Computed values

gamma-TeO2 [P212121] / SevenNet-0+D3(BJ) (machine-learned potential) / unit cell volume (Z = 4) 182.4 Å³
ZrNbV4Ir2 [Pm] / r²SCAN / unit cell volume (Z = 1) 121.1 Å³ / volume per atom 15.13 Å³
CsK2Bi [F-43m] / r²SCAN+rVV10 / unit cell volume (16 atoms) 698.4 Å³
HfS<sub>4</sub>Sn [P3m1, trigonal] / rev-vdW-DF2 / unit cell volume 137.5 Å³ / number of formula units Z 1
BiHfRh [F-43m, cubic] / SevenNet-l3i5+D3(BJ) (machine-learned potential) / unit cell volume 257.9 Å³ / number of formula units Z 4
GeIn<sub>2</sub>PW<sub>2</sub> [Amm2, orthorhombic] / LDA / unit cell volume 222.8 Å³ / number of formula units Z 2
In3Ga2AsSb4 [R3m] / PBEsol / unit cell volume (hexagonal axes) 931.1 Å³ / number of formula units Z 3
La<sub>2</sub>NiPdSi<sub>4</sub> [Amm2, orthorhombic] / PBE / unit cell volume (Z = 2) 309.7 Å³ / volume per atom 19.35 Å³
F<sub>3</sub>HgK [Pm-3m, cubic] / PBEsol / unit cell volume (Z = 1) 92.06 Å³
Cl<sub>2</sub>O<sub>6</sub>Zn<sub>7</sub> [P-4m2, tetragonal] / r²SCAN+rVV10 / unit cell volume 205.8 Å³ / number of formula units Z 1
PtRu3GeSi3 [P4mm] / HSE06 / unit cell volume (Z = 1) 104.1 Å³ / volume per atom 13.01 Å³
GeO<sub>8</sub>Si<sub>3</sub> [P1, triclinic] / MACE-MPA-0 (machine-learned potential) / unit cell volume 217.4 Å³ / number of formula units Z 1 / volume per atom 18.11 Å³
Pb<sub>3</sub>SSe<sub>3</sub>Zn [Amm2, orthorhombic] / HSE03 / unit cell volume (16 atoms) 450.6 Å³
spinel cadmium indium oxide [Fd-3m, cubic] / PBE / unit cell volume (Z = 8) 812.6 Å³
Ag<sub>8</sub>Al [I4/mmm, tetragonal] / PBEsol / unit cell volume 296.4 Å³ / number of atoms in the cell 18
C<sub>2</sub>Ge<sub>2</sub>NbSi<sub>3</sub> [Amm2, orthorhombic] / GFN1-xTB (tight binding) (remark: doubtful: it relaxed to a cell whose proportions differ from the given one's by over 8%) / unit cell volume 261.0 Å³ / number of atoms in the cell 16 / volume per atom 16.31 Å³
Cs<sub>2</sub>Hg<sub>2</sub>S<sub>5</sub>Th [P2/c, monoclinic] / r²SCAN+rVV10 / unit cell volume (Z = 2) 610.4 Å³ / volume per atom 30.52 Å³
Ag<sub>2</sub>GaInSe<sub>4</sub> [I-4, tetragonal] / WC / unit cell volume 413.9 Å³ / number of formula units Z 2
Bi<sub>5</sub>SbSe<sub>6</sub> [P3m1, trigonal] / PBE+D3(BJ) / unit cell volume 345.2 Å³ / number of atoms in the cell 12
W3B4 [Immm] / r²SCAN / unit cell volume 134.9 Å³ / number of atoms in the cell 14
AlCo<sub>2</sub>Nb [P4/mmm, tetragonal] / AM05 / unit cell volume 49.49 Å³ / number of formula units Z 1 / volume per atom 12.37 Å³
β-brass (CuZn) [Pm-3m, cubic] / HSE06+D3 / unit cell volume (Z = 1) 24.30 Å³ / volume per atom 12.15 Å³
GaNY<sub>3</sub> [Pm-3m, cubic] / PBEsol / unit cell volume (5 atoms) 103.4 Å³ / volume per atom 20.67 Å³
MoTlF6 [Fm-3m] / r²SCAN / unit cell volume 814.6 Å³ / number of atoms in the cell 32